Calculated properties

NiAs-type BaO in P63/mmc was studied in PET-OMat-S+D3(BJ) (machine-learned potential), where its unit cell volume (Z = 2) equals 83.61 Å³ and its volume per atom equals 20.90 Å³.
Within r2SCAN+rVV10, AlInLiSbN4 in Pc is found to have a cell volume V (Z = 2) of 205.6 Å³.
Within r2SCAN, CoLa2Si3 in P6/mmm is found to have a cell volume V of 252.7 Å³, a number of atoms in the cell of 12 and a volume per atom of 21.06 Å³.
Ir2VLuSb2 in I-42d was studied in HSE06, where its volume of the conventional unit cell (24 atoms) equals 480.0 Å³.
ScBaSi in P4/nmm was studied in mBEEF, where its conventional cell volume equals 176.6 Å³ and its number of formula units Z equals 2.
Within PBE, Ta3BiAg4O12 in R-3 is found to have a conventional cell volume (hexagonal axes, 60 atoms) of 768.6 Å³ and a volume per atom of 12.81 Å³.
MnTeS2 in R-3m was studied in CHGNet 0.3.0 (machine-learned potential), where its cell volume (hexagonal axes, Z = 3) equals 231.3 Å³.
Within r2SCAN, IrFrF6 in R-3 (remark: doubtful: two programs disagree under PBEsol) is found to have a unit cell volume (hexagonal axes, Z = 3) of 444.5 Å³.
Se3S2 in Cc was studied in rev-vdW-DF2, where its unit cell volume (Z = 4) equals 630.6 Å³.
Within r2SCAN+SOC, ordered W0.5Mo0.5Si in P2_1/m is found to have a cell volume of 112.2 Å³, a number of atoms in the cell of 8 and a volume per atom of 14.03 Å³.
Ba2Sb2O5 in P2_1/c was studied in PBEsol, where its unit cell volume equals 312.5 Å³ and its number of atoms in the cell equals 18.
Within PBE, Ni3MoTaBe in P-3m1 is found to have a unit-cell volume (Z = 2) of 145.4 Å³ and a volume per atom of 12.12 Å³.
zinc-blende indium phosphide in F-43m was studied in PBE, where its unit cell volume equals 211.5 Å³ and its number of atoms in the cell equals 8.
YGdH2O4 in Pm was studied in PBEsol, where its conventional cell volume equals 88.43 Å³ and its number of formula units Z equals 1.
Mn2ScGe4 in I4/mmm was studied in PBEsol, where its cell volume (14 atoms) equals 213.6 Å³.
Within r2SCAN, Al9Nb2Zr4Mg2Sc2 in P-6m2 is found to have a volume of the unit cell (Z = 1) of 350.7 Å³ and a volume per atom of 18.46 Å³.
Within EAM (force field), Co2PtCu in P2/m is found to have a cell volume V (Z = 1) of 47.48 Å³.
Nb5N6 in P6_3/mcm was studied in PBEsol, where its unit cell volume (Z = 2) equals 239.8 Å³.
SnSi2O6 in C2 was studied in PBE+D3, where its cell volume (18 atoms) equals 246.4 Å³.
Ni3Co3Fe in I4mm was studied in r2SCAN, where its volume of the conventional unit cell equals 151.2 Å³ and its number of atoms in the cell equals 14.
Within r2SCAN+rVV10, Cd2AsCl in P-4m2 is found to have a unit cell volume of 112.0 Å³, a number of atoms in the cell of 4 and a volume per atom of 28.00 Å³.
Ni2YLa2 in Cmmm was studied in BEEF-vdW, where its volume of the conventional unit cell (10 atoms) equals 255.0 Å³ and its volume per atom equals 25.50 Å³.
Within r2SCAN, Ga2HfF8 in C2/m is found to have a cell volume V of 304.8 Å³, a number of formula units Z of 2 and a volume per atom of 13.86 Å³.
GaZr3N in Cmcm was studied in PBEsol, where its unit cell volume (20 atoms) equals 334.9 Å³ and its volume per atom equals 16.75 Å³.
Within PBEsol, monoclinic germanium phosphide is found to have a cell volume of 471.1 Å³, a number of atoms in the cell of 24 and a volume per atom of 19.63 Å³.
iodine monochloride in P2_1/c was studied in HSE06+D3, where its conventional cell volume equals 531.2 Å³, its number of atoms in the cell equals 16 and its volume per atom equals 33.20 Å³.
Y3CuZn2 in P4/mmm was studied in PBEsol, where its unit cell volume equals 127.2 Å³ and its number of atoms in the cell equals 6.
Within PBEsol, CaAuHg3 in I4mm is found to have a unit cell volume (Z = 2) of 238.3 Å³.
Bi2YO4Br in P4/mmm was studied in PBE, where its unit-cell volume equals 143.3 Å³, its number of atoms in the cell equals 8 and its volume per atom equals 17.91 Å³.
Within OFR2, AlZn4Zr5 in P4/mmm is found to have a unit cell volume (10 atoms) of 181.0 Å³.
Within r2SCAN+U+rVV10, Mn3MgBr8 in R-3m is found to have a unit-cell volume (hexagonal axes, 36 atoms) of 967.3 Å³.
Within PBEsol, HgZnSTe in Pmm2 is found to have a cell volume of 105.7 Å³ and a number of formula units Z of 1.